We ran r²SCAN on MgIr2Al (Fm-3m) and found that its rigidity modulus is 121 GPa, its Young's modulus E is 304 GPa, its lateral contraction ratio ν is 0.26, its ρ is 13 g/cm³, its bulk modulus (K) is 208 GPa and its universal elastic anisotropy index is 0.02.

When Y2Zn2Al (P4/mbm, No. 127) is calculated with r²SCAN, the rigidity modulus is 38.3 GPa, the Young's modulus E is 96.8 GPa, the lateral contraction ratio ν is 0.26, the ρ is 5.16 g/cm³, the bulk modulus (K) is 67.3 GPa and the universal elastic anisotropy index is 0.93.

We ran r²SCAN on GdMnSi (P4/nmm, No. 129) and found that its rigidity modulus is 59.6 GPa, its Young's modulus E is 143 GPa, its lateral contraction ratio ν is 0.20, its ρ is 6.74 g/cm³, its bulk modulus (K) is 79.5 GPa and its universal elastic anisotropy index is 0.12.

We ran r²SCAN on ordered CaNi2Sb0.5As1.5 (P-4m2, No. 115) and found that its rigidity modulus is 34.7 GPa, its Young's modulus E is 93.8 GPa, its lateral contraction ratio ν is 0.35, its ρ is 6.44 g/cm³, its bulk modulus (K) is 104 GPa and its universal elastic anisotropy index is 0.05.